At the LDA level, orthorhombic KNa$_{2}$P (Immm, no. 71) shows a cell volume V (Z = 2) of 173.0 Å³. At the GGA-PBEsol level, tetragonal CaCd$_{2}$SbBr$_{3}$ (P4/mmm, no. 123) shows a cell volume V of 205.5 Å³ and a number of formula units Z of 1.